Simulation summary

α-PtO2 (P6_3mc, no. 186) by r2SCAN+rVV10 shifted to the HSE06 gap => ordinary index no at 589 nm (E ⊥ c) 2.99, refractive index nc at 589 nm 2.28
rhombohedral HgCd3S3Te (R3m, no. 160) by DFT (PBEsol) => volume per atom 27 Å^3/atom
trigonal Pd2BaLiGe2 (P-3m1, no. 164) by DFT (r2SCAN) => DOS at the Fermi level 0.42 per eV per atom
orthorhombic WYN3(100) (Ama2, no. 40), 5.6 Å thick layer by HSEsol => computed direct band gap 2.628 eV
cubic TiZr3Ba4O12(001) (Im-3m, no. 229) by r2SCAN+rVV10 => surface energy σ 1.3 J m-2
monoclinic Bi6Sr4Se13 (P2_1/m, no. 11) by r2SCAN+rVV10 => electron band mass 0.20 m0
monoclinic YS2(112) (P2_1/c, no. 14) by DFT (r2SCAN) => surface energy σ 0.6 J m-2
monoclinic Mo3Sm2O12 by DFT (r2SCAN) (remark: without LO-TO splitting) => highest phonon wavenumber at q = 0 (without LO–TO splitting) 933 cm-1
hexagonal V3Mg2O8 (P6_3mc, no. 186) by r2SCAN+U => energy above the convex hull 53 meV atom⁻¹, density 3.99 g/cm^3
monoclinic Al2Ru2Nd2C (C2/m, no. 12) by DFT (PBEsol) => near-Fermi-level density of states (DOS, window half-width ≈ 0.2 eV) 1.692 states/eV per atom, spin polarization around the Fermi energy 63.77 %, largest single-site spin moment (m_max) 3.126 Bohr magnetons
tetragonal Co2DyBC (I4mm, no. 107) by DFT (r2SCAN) => near-Fermi-level density of states (DOS, window half-width ≈ 0.4 eV) 0.583 states/eV per atom, spin polarization around the Fermi energy -36.62 %, largest single-site spin moment (m_max) 4.683 Bohr magnetons
Rb3RhF7 (Cm) by DFT (r2SCAN) => volume per atom 19 Å^3/atom